First-principles data

Crystal & Symmetry & System & Method & Remark & Result \\
\hline
monoclinic Au5CoZn6 & No. 12 & - & r²SCAN & - & electric field gradient Vzz at Co 1.16 ×10²¹ V/m²; asymmetry parameter η of the Co EFG tensor 0.17; Co quadrupolar coupling constant CQ (absolute value) 11.8 MHz; highest NQR transition frequency for Co 2.52 MHz \\
rhombohedral Al4As4CaCd7S8 & No. 160 & gap: HSE06, wavelength: 589, thickness: 500 & r²SCAN+rVV10 with independent particles and HSE06's gap & - & spread of the absorption onset energy E_onset between polarisations 0.36 eV; absorption coefficient at 589 nm 0.36 per μm; maximum theoretical power conversion efficiency (PCE) of a solar absorber layer 500 nm thick 16.8 %; ε∞ (IPA) 6.09 \\
monoclinic AgO6Sb3 & No. 10 & - & r²SCAN & - & minimum optical phonon frequency ω_min at the Γ point (imaginary modes negative) -215.4 cm-1 \\
monoclinic As3Se4 & No. 12 & - & r²SCAN+rVV10 & - & DOS at the Fermi level 0.23 per eV per atom \\
tetragonal Ag2As2Sr & No. 129 & - & r²SCAN & - & average interband dielectric loss factor ε″ over the 800–2500 nm band 16 \\
orthorhombic Cs2P2S6 & No. 71 & - & HSE06 & - & high-frequency relative permittivity 3.53; refractive index 1.88; linear birefringence 0.205; sub-bandgap reflectance 0.093; electronic polarisability 32.1 Å³ per formula unit \\
Y2Rh4Cu2B & I4/mmm & - & r²SCAN & - & enthalpy of formation -0.7 eV/atom \\
Fm-3m Al(111) on P42/mnm MgF2(100) & - & - & r²SCAN+rVV10 & - & shortest interatomic distance across the interface 2.19 Å; dipole-induced potential shift at the interface -0.00250 eV \\
Ni3Ti(PO4)4 & Pm & - & r²SCAN+U & - & Ni 3d PDOS per atom integrated over occupied states 8.1; centre of gravity of the occupied Ni 3d states with respect to the Fermi energy -3.05 eV; Ti 3d PDOS per atom integrated over occupied states 1.9; centre of gravity of the occupied Ti 3d states with respect to the Fermi energy -4.19 eV; P 3p PDOS per atom integrated over occupied states 1.0; centre of gravity of the occupied P 3p states with respect to the Fermi energy -5.52 eV \\
tetragonal AgCl3Cs & No. 139 & - & r²SCAN+rVV10 & - & electric field gradient Vzz at Cs 0.24 ×10²¹ V/m²; asymmetry parameter η of the Cs EFG tensor 0.00; Cs quadrupolar coupling constant CQ (absolute value) 0.020 MHz; highest NQR transition frequency for Cs 0.004 MHz \\
tetragonal CaMgPd6 & No. 123 & - & r²SCAN & - & ρ(300 K) 13 micro-ohm cm \\
triclinic Ge15Se8TaTe8 & No. 1 & - & r²SCAN & - & volume 26 Å³/atom \\
tetragonal TaW8 & No. 139 & - & RPBE & +0.62 eV on another face & DFT (RPBE) adsorption energy for C* 0.96 eV \\
C12H10F3N3O & P-1 & - & r²SCAN+rVV10 shifted to the HSE06 gap & - & photon energy at which the direct absorption coefficient reaches 1 μm⁻¹ 4.73 eV; calculated absorption onset relative to the band gap 0.00 eV; photon energy at which the direct absorption coefficient reaches 10 μm⁻¹ 4.83 eV; α_direct at λ = 589 nm 0.00 per μm; theoretical maximum power conversion efficiency of a 0.5 μm thick solar cell from direct absorption 0.0 % \\
cubic diamond (carbon) & - & nearest-neighbor C_{i}–Sn_{C} pair & HSE06 & Sn_C–C_i(-2) may not be converged & binding energy Eb for Fermi energy at the conduction band edge (positive if bound) 3.34 eV \\
MgCuZn2 & P4/mmm & - & AM05 & - & density of states N(E) averaged over approximately EF ± 0.2 eV 0.226 states/eV per atom; mean magnitude of the group velocity on the Fermi surface 11.73 10⁵ m/s \\